According to DFT-r2SCAN, Sc3NiPd2Al3 [P-62m, No. 189] has a maximum ρλ over the transport axes of 16.6 ×10⁻¹⁶ Ω m².

At the DFT-r2SCAN level, Ce2YNi2Si2 [R-3m, No. 166] shows a maximum ρλ over the transport axes of 32.0 ×10⁻¹⁶ Ω m² and a transport spin polarization Pt of 11 %.

At the DFT-r2SCAN level, CuZn2In [P21/m, No. 11] shows a maximum ρλ over the transport axes of 12.1 ×10⁻¹⁶ Ω m².

According to DFT-r2SCAN, Ni3P [Cmcm, No. 63] has a maximum ρλ over the transport axes of 19.4 ×10⁻¹⁶ Ω m².

According to DFT-r2SCAN, La2TiAu3Ge4 [P-4m2, No. 115] has a maximum ρλ over the transport axes of 133 ×10⁻¹⁶ Ω m² and a transport spin polarization Pt of -3 %.

At the DFT-r2SCAN level, Ag14ZnSb [Amm2, No. 38] shows a maximum ρλ over the transport axes of 21.6 ×10⁻¹⁶ Ω m².

At the DFT-r2SCAN level, Mo2Ir2PtB5 [Imm2] shows a maximum ρλ over the transport axes of 24.8 ×10⁻¹⁶ Ω m².

At the DFT-r2SCAN level, Y2Ir3Si5 [Ibam, No. 72] shows a maximum ρλ over the transport axes of 36.0 ×10⁻¹⁶ Ω m².